Simulation summary

Task: estimate the HSE12+SOC result for orthorhombic La₂PdIrMg₄ (No. 38).
Answer: conventional cell volume 374.0 Å³ and number of atoms in the cell 16

Q: What does DFT-PBEsol give for HfSiC2 (P63mc)?
A: The volume of the conventional unit cell is 103.8 Å³ and the number of atoms in the cell is 8.

Task: estimate the r2SCAN+rVV10 result for orthorhombic Ba₂SrIr (No. 65).
Answer: volume of the conventional unit cell 374.2 Å³ and number of formula units Z 2

Task: estimate the DFT-r2SCAN result for orthorhombic LaCu₅Zn₇ (No. 44).
Answer: unit cell volume (26 atoms) 380.6 Å³

Task: estimate the r2SCAN0 result for type-II clathrate Na₃Si₁₇.
Answer: cell volume (Z = 8) 3146 Å³

Task: estimate the DFT-r2SCAN result for monoclinic Th₇Co₄Ge₂Si₇ (No. 11).
Answer: volume of the conventional unit cell (40 atoms) 825.6 Å³

Q: What does DFT-r2SCAN give for monoclinic Sr₂Fe₂CP₂ (No. 12)?
A: The unit-cell volume (14 atoms) is 243.0 Å³ and the volume per atom is 17.36 Å³.

Q: What does SevenNet-l3i5 (machine-learned potential) give for monoclinic AlGa₃GeO₈ (No. 8)?
A: The volume of the unit cell is 285.3 Å³ and the number of atoms in the cell is 26.

Task: estimate the DFT-r2SCAN result for hexagonal Rh₃Cu (No. 187).
Answer: cell volume (4 atoms) 53.35 Å³ and volume per atom 13.34 Å³

Task: estimate the DFT-r2SCAN result for tetragonal Ca₅NiPd₂N₂ (No. 123).
Answer: unit cell volume (10 atoms) 191.9 Å³

Q: What does PET-MAD-S 1.6 (machine-learned potential) give for rhombohedral InGaNSb (No. 160) (remark: doubtful: it relaxed to a cell whose proportions differ from the given one's by over 8%)?
A: The unit cell volume (hexagonal axes) is 509.8 Å³ and the number of atoms in the cell is 24.

Q: What does DFT-r2SCAN give for Nb14MoRh (P4/mmm)?
A: The unit cell volume is 279.8 Å³ and the number of formula units Z is 1.

Task: estimate the DFT-r2SCAN result for tetragonal CsCuCl₂ (No. 140).
Answer: conventional cell volume (16 atoms) 529.4 Å³ and volume per atom 33.09 Å³

Task: estimate the DFT-r2SCAN result for YNiIn (P-62m).
Answer: unit cell volume 180.3 Å³ and number of atoms in the cell 9

Q: What does PBE+D3 give for cubic elemental lithium (No. 229)?
A: The unit cell volume (2 atoms) is 37.91 Å³.

Task: estimate the DFT-PBEsol result for trigonal ordered Sc₀.₅Ga₀.₅N (No. 156).
Answer: cell volume 102.2 Å³ and number of atoms in the cell 8